{"formula": "Ga2InSb3", "sg": "Cc", "case": "gallium vacancy, 4a site, fractional coordinates 0.5, 0.25, 1.0, growth limit where the defect forms most readily", "xc": "r²SCAN+rVV10 with HSE06 band edges", "remark": "further charges may be stable", "defect formation enthalpy with the Fermi energy at midgap [eV]": 1.87}